Calculations on palladium(II) fluoride (P2₁/c) with r2SCAN meta-GGA yield a net magnetic moment of 0.00 μB per formula unit.

With r2SCAN meta-GGA, we obtain for RuIrO₃ (Pm) a magnetic moment of 0.2 μB/formula unit.

With r2SCAN meta-GGA, we obtain for Fe8H (I-4m2) a net moment of 20.8 μB/formula unit.

With HSE06 hybrid DFT, we obtain for Cr₂ThO₄ (I4₁/a) a magnetic moment of 0.00 μB per formula unit.

Calculations on Ta₄₉Si₁₅ (P1) with r2SCAN meta-GGA yield a net magnetic moment of 0.00 μB/formula unit.

Calculations on Sc₆Zr₂N (C2/c) with r2SCAN meta-GGA yield a net moment of 3.03 μB/formula unit.

With r2SCAN meta-GGA, we obtain for Sc₁₀C₃O₈ (P-1) a magnetic moment of 0.00 μB/formula unit.

Calculations on CsTlO₂ (I-42d) with r2SCAN meta-GGA yield a magnetic moment per formula unit of 0.00 μB.

With r2SCAN meta-GGA, we obtain for MnFeSi₅ (Imma) a total magnetic moment per formula unit of 0.00 μB.

Calculations on Rb₃AsS₃ (P2₁3) with r2SCANh yield a net magnetic moment per formula unit of 0.00 μB.

Calculations on Cr₂Mn₂O₇ (Fdd2) with r2SCAN meta-GGA (remark: another spin order may be lower) yield a total magnetic moment per formula unit of 12.00 μB.

With r2SCAN meta-GGA, we obtain for TmY₁₅O₂₄ (C2) (remark: 4f moments left out) a net moment of 0.00 μB/formula unit.

Calculations on HfBr2F2 (I4/mmm) with r2SCAN+D4 yield a magnetic moment of 0.00 μB/formula unit.

With r2SCAN meta-GGA, we obtain for ZrCuGa₂ (P4/mmm) a magnetic moment of 0.00 μB/formula unit.

Calculations on Ni₃Sn(PO₄)₄ (Pm) with r2SCAN meta-GGA yield a net magnetic moment per formula unit of 0.00 μB.

With r2SCAN meta-GGA, we obtain for V₆Mo₅Al (Immm) a magnetic moment of 0.00 μB/formula unit.

With r2SCAN meta-GGA, we obtain for Hg₃S₂F₂ (I2₁3) a magnetic moment of 0.00 μB per formula unit.

With r2SCAN meta-GGA, we obtain for TbTiVN₄ (P4₁22) (remark: 4f moments left out) a magnetic moment of 0.00 μB per formula unit.

With HSE06 hybrid DFT, we obtain for Ba₅SnMo₄O₁₈ (C2) a net magnetic moment per formula unit of 0.00 μB.

Calculations on indium(I) bromide (P4/nmm) with optB86b-vdW yield a net moment of 0.00 μB/formula unit.

With r2SCAN+U, we obtain for Ni₄FeO₅ (I4/m) a total magnetic moment per formula unit of 0.00 μB.

With r2SCAN+rVV10, we obtain for HfZrO2S2 (P4mm) a net moment of 0.00 μB per formula unit.

With HSE06+D3(BJ), we obtain for PtAsO₂F₆ (Cmmm) (remark: another spin order may be lower) a total spin moment per formula unit of 1.0 μB.

With r2SCAN meta-GGA, we obtain for La2Rh3Bi2 (I213) a net moment of 0.00 μB per formula unit.